DFT results

With r²SCAN+U, we obtain for monoclinic MgMo2O4 in Cm an avg. Bader charge (Mg) of 1.75 e, an avg. Bader charge (Mo) of 1.89 e and an avg. Bader charge (O) of -1.38 e.
Calculations on trigonal Ba3Ir2H12 in P-3m1 with r2SCAN yield an avg. Bader charge (Ba) of 1.52 e, an avg. Bader charge (Ir) of 0.04 e and an avg. Bader charge (H) of -0.39 e.
Calculations on monoclinic C11H13BrO3 in C2 with r²SCAN+rVV10 yield an avg. Bader charge (C) of 0.22 e, an avg. Bader charge (H) of 0.10 e, an avg. Bader charge (O) of -1.20 e and an avg. Bader charge (Br) of -0.09 e.
Calculations on orthorhombic Ni6RhCu in Fmmm with r2SCAN yield an avg. Bader charge (Ni) of 0.04 e, an avg. Bader charge (Rh) of -0.34 e and an avg. Bader charge (Cu) of 0.08 e.